Computed values

| compound | space group | functional | mean phonon frequency by r2SCAN+U [cm⁻¹] | top of the phonon spectrum by r2SCAN+U [cm⁻¹] | zero-point energy by r2SCAN+U [meV per atom] | harmonic heat capacity at 298 K by r2SCAN+U [J/(mol K)] | lab value |
|---|---|---|---|---|---|---|---|
| Li3V2OF7 | Cm, monoclinic | harmonic phonons (r2SCAN+U, with PBEsol+U's Born charges) | 334 | 700 | 62.0 | 257 | - |
| Co2V2O7 | P2_1/c, monoclinic | harmonic phonons (r2SCAN+U, with PBEsol+U's Born charges) | 391 | 976 | 72.7 | 202 | - |
| spherocobaltite (CoCO3) | - | harmonic phonons (r2SCAN+U, with PBE+U's Born charges) | 571 | 1557 | 106.3 | 76.5 | heat capacity 80.1 J/(mol K) (298 K) |